Computed values

We ran r²SCAN on Cs3F8Sb in No. 186 and found that its Cs 5p electron count per atom (filled states) is 5.9, its occupied Cs 5p band center relative to the valence band maximum is -5.50 eV, its Sb 5s electron count per atom (filled states) is 0.7, its occupied Sb 5s band center relative to the valence band maximum is -8.83 eV, its Sb 5p electron count per atom (filled states) is 0.8 and its occupied Sb 5p band center relative to the valence band maximum is -5.50 eV.